Simulation summary

| compound | symmetry | observed | method | remark | result |
|---|---|---|---|---|---|
| rhombohedral MgLa$_{2}$ZrO$_{6}$ | R-3 | - | WC | - | reciprocal of the direction-averaged inverse hole effective mass 1.115 mₑ |
| triclinic Ag$_{2}$TaAsO$_{6}$ | P-1 | - | PBEsol | doubtful | reciprocal of the direction-averaged inverse hole effective mass 2.487 mₑ |
| tetragonal SrLa$_{2}$O$_{2}$F$_{4}$ | I4/mmm | - | r2SCAN | - | reciprocal of the direction-averaged inverse hole effective mass 4.821 mₑ |
| Pb2ZrTiO6 | Cm | PbZr0.5Ti0.5O3 (alloy): shear modulus = 30 GPa (ceramic, sample possibly porous) | PBEsol | - | reciprocal of the direction-averaged inverse hole effective mass 0.534 mₑ; Hill-averaged shear modulus G$_{H}$ 35.70 GPa; polycrystalline Young's modulus (Hill) 97.26 GPa; Poisson's ratio (Voigt–Reuss–Hill average) 0.362; polycrystalline longitudinal sound velocity 4.561 km/s |
| monoclinic Cd$_{3}$Sc$_{3}$As$_{3}$SeS$_{2}$ | Cm | - | r2SCAN+D3(BJ) | doubtful | reciprocal of the direction-averaged inverse hole effective mass 1.690 mₑ |
| cubic Mg$_{6}$ZrO$_{8}$ | Fm-3m | - | r2SCAN+D3(BJ) | doubtful | reciprocal of the direction-averaged inverse hole effective mass 2.024 mₑ |
| tetragonal Ca$_{4}$AsS$_{2}$Cl | I4/mmm | - | PBEsol | - | reciprocal of the direction-averaged inverse hole effective mass 0.468 mₑ; Hill-averaged shear modulus G$_{H}$ 34.86 GPa; polycrystalline Young's modulus (Hill) 85.20 GPa; c$_{11}$ 124.1 GPa; c$_{12}$ 19.33 GPa; c$_{13}$ 19.04 GPa |
| monoclinic Mg$_{3}$Ge$_{2}$ZnO$_{6}$ | Pm | - | r2SCAN+rVV10 | - | reciprocal of the direction-averaged inverse hole effective mass 2.562 mₑ |